Simulation summary

r2SCAN run on WIr5Al4 (P4/mmm) finished: unit-cell volume = 136.7 Å³, number of atoms in the cell = 10, volume per atom = 13.67 Å³
PBE run on Ca2NiB2N2 (P-4m2) finished: unit-cell volume (Z = 1) = 92.05 Å³, volume per atom = 13.15 Å³
r2SCAN run on Ag2In2SnS6 (C2/m) finished: unit-cell volume (Z = 2) = 482.5 Å³
PBEsol run on BaSr4SnS6 (C2/m) finished: unit-cell volume (24 atoms) = 651.8 Å³, volume per atom = 27.16 Å³
vdW-DF-cx run on LaPtCuGa (R3m) finished: unit-cell volume (hexagonal axes) = 238.7 Å³, number of atoms in the cell = 12
MACE-MPA-0 (machine-learned potential) run on ZrSn3O8 (I-42m) finished: unit-cell volume (Z = 2) = 285.8 Å³
LDA run on CaMgBiI (R-3m) finished: unit-cell volume (hexagonal axes, 24 atoms) = 779.3 Å³
r2SCAN+rVV10 run on Cs4Au2BiSb (Amm2) finished: unit-cell volume (16 atoms) = 664.8 Å³, volume per atom = 41.55 Å³
PBEsol run on CsFe2SiAs (I4mm) finished: unit-cell volume (10 atoms) = 207.9 Å³
PBE run on Sr2ZrTiO6 (P4mm) finished: unit-cell volume = 134.8 Å³, number of formula units Z = 1
PET-OMat-S (machine-learned potential) run on Ta2Nb2WGe5 (R-3m) finished: unit-cell volume (hexagonal axes, 30 atoms) = 543.2 Å³
r2SCAN run on Eu2B5O9(OH)·H2O (P1) finished: unit-cell volume = 207.3 Å³, number of atoms in the cell = 21